* Ba2SrSb2 (P21/c): r2SCAN+rVV10 cell volume V (20 atoms) 872.0 Å³
* NiPdF4 (P21/c): DFT-r2SCAN cell volume 135.4 Å³, number of atoms in the cell 12
* ScLiSe2 (P-421m): PET-OMat-S (machine-learned potential) unit cell volume (8 atoms) 170.2 Å³
* α-Rb2Te (Pnma): DFT (LDA) unit cell volume (Z = 4) 494.8 Å³
* ZnSiS₃ (Cc): DFT-PBEsol unit cell volume (20 atoms) 405.8 Å³, volume per atom 20.29 Å³
* Au (Fm3̄m): DFT-PBEsol unit cell volume (4 atoms) 68.01 Å³
* hexagonal antiperovskite LiBa₃N: r2SCAN+rVV10 conventional cell volume (10 atoms) 400.5 Å³
* Er₆C₃Te₂ (P3̄m1): DFT-r2SCAN unit-cell volume (Z = 1) 238.7 Å³